Simulation summary

HSE06 gives Mo2N in I41/amd a volume of the conventional unit cell (Z = 4) of 140.4 Å³.

HSE12 predicts that ZnSiAs₂ in R3m has a cell volume (hexagonal axes) of 262.6 Å³ and a number of atoms in the cell of 12.

PET-OMat-S (machine-learned potential) predicts that Li₂PbSnS₂Se₂ in P4̄2₁m has a unit-cell volume (16 atoms) of 417.6 Å³ and a volume per atom of 26.10 Å³.

r²SCAN predicts that MgRuIrSi in F4̄3m has a unit-cell volume (Z = 4) of 211.2 Å³.

WC predicts that Hf₃Pt in Pm3̄n has a unit cell volume of 153.4 Å³ and a number of formula units Z of 2.

r²SCAN gives MgCo₆Ge₆ in P6/mmm a unit cell volume (13 atoms) of 166.1 Å³ and a volume per atom of 12.78 Å³.

GGA-PBEsol gives Cs₂Te₅ in C2/m a conventional cell volume of 563.8 Å³ and a number of formula units Z of 2.

HSE06 gives Be2Mg5ZnS8 in C2 a cell volume (32 atoms) of 637.7 Å³.

r2SCAN+U gives Co2V2O7 in Fdd2 a volume of the conventional unit cell (88 atoms) of 1116 Å³.

vdW-DF-C09 gives Na2CuF4 in P21/c a cell volume V (Z = 2) of 170.7 Å³.

PET-MAD-S 1.6 (machine-learned potential) gives In2GaAl2N5 in Cm a volume of the conventional unit cell (20 atoms) of 249.4 Å³ and a volume per atom of 12.47 Å³.

r²SCAN gives Zr₆PdPb₂ in P6̄2m a unit-cell volume (9 atoms) of 203.8 Å³.